First-principles data

DFT (LDA) gives PbSi5Ge4C2 [Cm] a unit-cell volume of 428.3 Å³ and a number of atoms in the cell of 24.

DFT-PBEsol predicts that PbGeP2 [I-42d] has a unit-cell volume (Z = 4) of 366.3 Å³.

DFT-r2SCAN predicts that BaIn2ZrSe6 [P-1] has a unit-cell volume of 639.4 Å³ and a number of formula units Z of 2.

PET-OMAD-S (machine-learned potential) gives Ge2Si [P-3m1] a unit-cell volume (6 atoms) of 130.6 Å³.

PET-MAD-S 1.6 (machine-learned potential) gives Cu2HgGeSSe3 [Cm] a unit-cell volume of 358.3 Å³, a number of atoms in the cell of 16 and a volume per atom of 22.39 Å³.

PET-OMat-S (machine-learned potential) predicts that Sr2CoBiO6 [I4/m] has a unit-cell volume of 270.7 Å³ and a number of formula units Z of 2.

SevenNet-0 (machine-learned potential) predicts that Mg2GeSiO6 [Cc] has a unit-cell volume of 437.7 Å³ and a number of formula units Z of 4.

DFT-HSE06 predicts that Zr2Ta2O9 (zirconium tantalum oxide) [Pm] has a unit-cell volume of 364.3 Å³ and a number of atoms in the cell of 26.

DFT-r2SCAN predicts that Pd6In2B (palladium indium boride) [Fm-3m] has a unit-cell volume of 545.0 Å³, a number of atoms in the cell of 36 and a volume per atom of 15.14 Å³.

DFT-r2SCAN predicts that Hf4InBi intermetallic [Cmmm] has a unit-cell volume (Z = 2) of 265.8 Å³ and a volume per atom of 22.15 Å³.

DFT-r2SCAN predicts that BeHg3Zn2Se6 (beryllium mercury zinc selenide) [Cm] has a unit-cell volume of 601.2 Å³ and a number of formula units Z of 2.

DFT-HSE06 predicts that RuP (ruthenium phosphide) [Immm] has a unit-cell volume of 106.5 Å³, a number of atoms in the cell of 8 and a volume per atom of 13.32 Å³.